Q: What does r2SCAN+U give for Pb3Mn3(TeO6)(PO4)2 (P321) (remark: without LO-TO splitting)?
A: The highest-frequency Γ mode without LO–TO splitting is 1059 1/cm.

Task: estimate the DD-RSH-CAM result for V_S in triclinic antimony trisulfide (Sb2S3) (P-1) (2i Wyckoff site with reduced coordinates (0.28, 0.43, 0.61)) (remark: further charges may be stable; From another starting structure this defect rearranged the whole cell, so a lower form exists, its energies are upper limits, and its levels may be wrong).
Answer: E(0/2+) - E_VBM 0.62 eV, E_CBM - E(0/2+) 2.11 eV, E(2-/0) - E_VBM 2.67 eV and E_CBM - E(2-/0) 0.06 eV

Task: estimate the HSE06 result for the V_O–C_O pair in m-hafnium oxide (remark: C_O–v_O(+6) may not be converged).
Answer: spin magnetic moment in the +6 charge state 0 μB

Task: estimate the r2SCAN+U result for rhombohedral SnScCo2O6 (R3).
Answer: formation energy -2.09 eV/atom

Task: estimate the r²SCAN result for Ba2RhPt3As4 (P-4m2).
Answer: principal component of the electric field gradient at the barium site -1.39 ×10²¹ V/m², (Vxx − Vyy)/Vzz at the Ba site 0.64, Ba quadrupolar coupling constant CQ (absolute value) 7.92 MHz, highest Ba NQR frequency 4.22 MHz, principal component of the electric field gradient at the rhodium site 2.64 ×10²¹ V/m² and (Vxx − Vyy)/Vzz at the Rh site 0.00

Task: estimate the r2SCAN+D3(BJ) result for monoclinic VHf3S2Se6 (Cm).
Answer: total magnetic moment per atom 0.09 Bohr magnetons per atom

Task: estimate the r2SCAN+rVV10 with HSE06 band edges result for F_Te in triclinic In2ZnTe3Se (P1) (Wyckoff site 1a, x = 0.64, y = 0.14, z = 0.26).
Answer: E(1-/1+) - E_VBM 0.85 eV and E_CBM - E(1-/1+) 0.79 eV

Q: What does HISS give for monoclinic CuCl3 (C2/m)?
A: The total magnetic moment per atom is 0.00 Bohr magnetons per atom.

Task: estimate the r²SCAN result for monoclinic HfHgLaAs3 (P21/m).
Answer: lowest optical phonon frequency at Γ (imaginary shown as negative) 36.03 1/cm

Q: What does HSE06 with spin–orbit coupling give for electrons in Cu2WSe4 (I-42m)?
A: The S at carrier concentration 1e+18 cm⁻³ and T = 300 K is -637 μV/K, the S at carrier concentration 1e+19 cm⁻³ and T = 300 K is -440 μV/K, the S at carrier concentration 1e+20 cm⁻³ and T = 300 K is -254 μV/K and the S at carrier concentration 1e+21 cm⁻³ and T = 300 K is -120 μV/K.

Q: What does r²SCAN give for orthorhombic Rh4Y3As4 (Immm)?
A: The Y 4d PDOS at EF (states/eV/Y atom) is 0.33, the Rh 4d PDOS at EF (states/eV/Rh atom) is 0.50, the As 4s PDOS at EF (states/eV/As atom) is 0.006 and the As 4p PDOS at EF (states/eV/As atom) is 0.24.

Task: estimate the r²SCAN result for CaF2-type nickel disilicide (+3% axial strain in the [110] direction).
Answer: lowest optical phonon frequency at Γ (imaginary shown as negative) 297.4 1/cm, electron-phonon coupling strength λ 0.285 and mean free path of electrons at 300 K 13.87 nm

Q: What does r2SCAN+rVV10 give for a film of W2B (001) (I4/mcm) on WC (10-10) (P-6m2), fit 2?
A: The work of separation is 6.65 J/m^2, the d_min (film–substrate) is 2.10 Å and the contact potential difference Φ(W2B) − Φ(WC) is -0.488 eV.

Task: estimate the r²SCAN result for orthorhombic SnGa4O7 (Pmn21).
Answer: band center of the strongest IR absorption 522 1/cm, intensity of the strongest infrared line 879 km/mol, total infrared absorption intensity 7071 km/mol and maximum polar LO phonon wavenumber 839 1/cm

Q: What does r2SCAN+rVV10 with HSE06 band edges give for the Hf (0001) (P63/mmc)/Th3N4 (0001) (R-3m) interface (remark: this method failed a lab check: a barrier's change between two metals on one substrate)?
A: The n-type Schottky barrier height is 0.611 eV and the p-type Schottky barrier height is 1.62 eV.

Q: What does r2SCAN+rVV10 shifted to the HSE06 gap give for monoclinic Tl2Li3I5 (C2/m)?
A: The long-wavelength index of refraction is 2.15, the electronic dielectric constant is 4.61, the real refractive index (589 nm) is 2.25, the birefringence in the long-wavelength limit is 0.026, the birefringence at 589 nm is 0.034 and the reciprocal dispersive power is 15.

Q: What does HSE06 give for fcc gold (-0.75% axial strain in the [111] direction)?
A: The calculated energy gap is 0.00 eV.
When unstrained Au (Fm-3m) is measured, the band gap is 0 eV (a metal, no gap).

Task: estimate the r²SCAN result for hexagonal InCuZr (P63mc).
Answer: stiffness matrix element C11 200 GPa, stiffness matrix element C12 86.1 GPa, stiffness matrix element C13 65.3 GPa, stiffness matrix element C33 153 GPa and stiffness matrix element C44 80.0 GPa

Task: estimate the r2SCAN with HSE06's shift result for glassy Hf0.72Ta0.28Ox (remark: a learned potential made the glass).
Answer: calculated Tauc gap 5.002 eV and optical constant n at 633 nm 2.100

Task: estimate the r2SCANh result for Mo3Zn2N (P4132).
Answer: formation energy -0.18 eV/atom

Q: What does r²SCAN give for monoclinic HgAg2GeSSe3 (Cm) ((001) plane strained biaxially by -0.5%) (remark: without LO-TO splitting)?
A: The highest-frequency Γ mode without LO–TO splitting is 355 1/cm.

Q: What does r²SCAN give for K(F2)2(HF2) (C2/m)?
A: The density of states effective mass for electrons is 6.1 m0, the 300 K effective density of conduction-band states NC is 3.7e+20 per cm³, the energy distance from the lowest conduction band to the next is 0.06 eV, the hole effective mass is 11 m0, the density of states effective mass of holes is 15 m0 and the effective valence band density of states (300 K) is 1.5e+21 per cm³.

Task: estimate the r2SCAN+rVV10 with HSE06 band edges result for V_O in alpha-tin monoxide (P4/nmm) (Δμ at the growth limit of lowest defect ΔHf) (remark: further charges may be stable).
Answer: defect formation energy with EF halfway between the VBM and CBM 1.43 eV

Task: estimate the r²SCAN result for tetragonal Ga3In4Ba (P4/mmm).
Answer: worst-axis resistivity scaling figure of merit ρ0 × λ 48.1 ×10⁻¹⁶ Ω m²